{"compound": "O2 Sb1 Sc2", "space_group": "#139", "method": "DFT (PBEsol)", "volume of the unit cell [Å³]": 162.0, "number of formula units Z": 2, "volume per atom [Å³]": 16.20}
{"compound": "As32 Ge15 Sn2 Zn15", "space_group": "#81", "method": "hybrid DFT (HSE06)", "volume of the unit cell [Å³]": 1512, "number of atoms in the cell": 64}
{"compound": "VGeW", "space_group": "I4mm", "method": "hybrid DFT (HSE06)", "volume of the unit cell (Z = 2) [Å³]": 85.88}
{"compound": "Cd3 S2 Se4 Zn3", "space_group": "#156", "method": "DFT (PBEsol)", "volume of the unit cell [Å³]": 289.4, "number of atoms in the cell": 12}
{"compound": "barium zinc pyrophosphate", "space_group": "#2", "method": "r2SCAN0", "volume of the unit cell [Å³]": 284.9, "number of formula units Z": 2}
{"compound": "TlPbCl3", "space_group": "Pnma", "method": "DFT (r2SCAN)", "volume of the unit cell (Z = 4) [Å³]": 592.9}
{"compound": "Mg2 O1 Ra1 S2", "space_group": "#71", "method": "DFT (PBEsol)", "volume of the unit cell (12 atoms) [Å³]": 246.4}
{"compound": "LiOsAs2O6", "space_group": "R3", "method": "SevenNet-0 (machine-learned potential)", "volume of the unit cell (hexagonal axes, Z = 3) [Å³]": 397.1, "volume per atom [Å³]": 13.24}
{"compound": "Mg4Au5Sn4", "space_group": "P-43m", "method": "DFT (PBE)", "volume of the unit cell [Å³]": 289.5, "number of atoms in the cell": 13}
{"compound": "Y3RhAu2Zn3", "space_group": "P-62m", "method": "DFT (r2SCAN)", "volume of the unit cell [Å³]": 181.0, "number of formula units Z": 1}
{"compound": "B6 Mo1 Sc2", "space_group": "#191", "method": "DFT (PBEsol)", "volume of the unit cell [Å³]": 82.50, "number of atoms in the cell": 9}
{"compound": "Zn4SnGeO8", "space_group": "C2/m", "method": "rigid-ion Morse (force field)", "volume of the unit cell [Å³]": 602.4, "number of formula units Z": 4}
{"compound": "YBiCl6", "space_group": "C2", "method": "r2SCAN+rVV10", "volume of the unit cell [Å³]": 487.0, "number of formula units Z": 2}
{"compound": "Pd1 Se4 V1", "space_group": "#164", "method": "DFT (r2SCAN)", "volume of the unit cell [Å³]": 128.6, "number of atoms in the cell": 6}
{"compound": "Co3 Cu3 Nb1 Os1", "space_group": "#115", "method": "SevenNet-l3i5 (machine-learned potential)", "volume of the unit cell (8 atoms) [Å³]": 99.38, "volume per atom [Å³]": 12.42}
{"compound": "As2 Fe1 Li3 O8", "space_group": "#15", "method": "PBE+U", "volume of the unit cell [Å³]": 621.0, "number of atoms in the cell": 56}
{"compound": "BaAu2S2", "space_group": "I41/amd", "method": "HSEsol", "volume of the unit cell [Å³]": 523.2, "number of formula units Z": 4, "volume per atom [Å³]": 26.16}
{"compound": "ScGa2Al3N6", "space_group": "P3m1", "method": "DFT (PBE)", "volume of the unit cell [Å³]": 139.9, "number of formula units Z": 1, "volume per atom [Å³]": 11.66}
{"compound": "Ag1 Co2 In1 Te6", "space_group": "#166", "method": "r2SCAN+rVV10", "volume of the unit cell (hexagonal axes) [Å³]": 734.1, "number of formula units Z": 3, "volume per atom [Å³]": 24.47}
{"compound": "Mg2 Rh2 U1", "space_group": "#139", "method": "DFT (r2SCAN)", "volume of the unit cell (10 atoms) [Å³]": 181.9}
{"compound": "RuCuAl", "space_group": "F-43m", "method": "PET-OMAD-S (machine-learned potential)", "volume of the unit cell [Å³]": 176.1, "number of atoms in the cell": 12}
{"compound": "S3 Se1 W2", "space_group": "#156", "method": "GFN1-xTB (tight binding)", "volume of the unit cell [Å³]": 104.6, "number of formula units Z": 1, "volume per atom [Å³]": 17.44}
{"compound": "ordered Mg₀.₂₅Cd₀.₂₅Hg₀.₅S", "space_group": "#6", "method": "PET-MAD-S 1.6 (machine-learned potential)", "volume of the unit cell [Å³]": 200.6, "number of atoms in the cell": 8, "volume per atom [Å³]": 25.08}
{"compound": "Au1 Ni2 Zn1", "space_group": "#65", "method": "hybrid DFT (HSE06)", "volume of the unit cell [Å³]": 104.1, "number of formula units Z": 2}